Hf4Pd5In (space group P4/mmm)
functional: PBEsol
unit-cell volume: 177.4 Å³
number of atoms in the cell: 10
volume per atom: 17.74 Å³

barium scandium ruthenium oxide Ba4ScRu3O12 (space group R-3m)
functional: r2SCAN
volume of the conventional unit cell (hexagonal axes): 835.2 Å³
number of atoms in the cell: 60
volume per atom: 13.92 Å³

hafnium titanium gold nitride HfTiAuN (space group Cmcm)
functional: r2SCAN
conventional cell volume: 229.8 Å³
number of formula units Z: 4

Pb2GeSi2 (space group R-3m)
functional: PET-OMAD-S (machine-learned potential)
unit-cell volume (hexagonal axes, Z = 6): 796.6 Å³
volume per atom: 26.55 Å³

tungsten molybdenum boride WMoB (space group Fmmm)
functional: PBEsol
conventional cell volume: 289.0 Å³
number of atoms in the cell: 24

SnGe3S2Se2 (space group Pm)
functional: rev-vdW-DF2
conventional cell volume: 186.9 Å³
number of formula units Z: 1
volume per atom: 23.36 Å³

indium aluminum antimonide InAlSb2 (space group R3m)
functional: LDA
unit cell volume (hexagonal axes): 369.3 Å³
number of formula units Z: 3

Mg2CdZnSO3 (space group Pm)
functional: PBEsol
unit-cell volume (Z = 1): 118.6 Å³

t-Te
functional: PBE
unit cell volume (3 atoms): 103.7 Å³
volume per atom: 34.58 Å³

iron platinum nickel silicide FePtNiSi3 (space group Pmm2)
functional: mBEEF
volume of the unit cell (Z = 1): 79.53 Å³

wurtzite InSb
functional: MACE-MPA-0+D3(BJ) (machine-learned potential)
cell volume V (Z = 2): 138.8 Å³

Ta2CAs (space group R3m)
functional: mBEEF
unit cell volume (hexagonal axes): 164.8 Å³
number of atoms in the cell: 12

iron titanium oxide Fe2TiO5 (space group P-1)
functional: r²SCAN+U
volume of the unit cell (16 atoms): 168.3 Å³

Y4NSe2S (space group P2/m)
functional: r2SCAN
volume of the unit cell: 166.8 Å³
number of formula units Z: 1

ZnIn5Al3SnN10 (space group P1)
functional: r2SCAN
unit cell volume: 268.2 Å³
number of atoms in the cell: 20

AgSO4 (space group C2/c)
functional: r2SCAN
conventional cell volume: 334.8 Å³
number of formula units Z: 4
volume per atom: 13.95 Å³